r²SCAN+U predicts that tetragonal Mo2WO6 in P42/mnm (temperature: 300) has a share of the heat-carrying phonons' scattering that is by four-phonon collisions at 300 K by the Boltzmann equation in r2SCAN+U of 3.0 % and a free path beyond which half of the heat is carried at 300 K by the Boltzmann equation in r2SCAN+U of 120.5 nm.